{"compound": "HoPdGa", "space_group": "#62", "method": "DFT (PBEsol)", "ωp,min over all directions [eV]": 3.11, "largest principal plasma frequency [eV]": 4.43, "Fermi velocity (RMS average) [10⁵ m/s]": 4.65, "ρλ product [10⁻¹⁶ Ω m²]": 15.2, "resistivity times electron mean free path along the axis where the product is smallest [10⁻¹⁶ Ω m²]": 12.7, "resistivity–mean free path product along the least favorable axis [10⁻¹⁶ Ω m²]": 23.8}